* TlMn3O6 (space group C2/m): r²SCAN+rVV10 theoretical energy gap 0.45 eV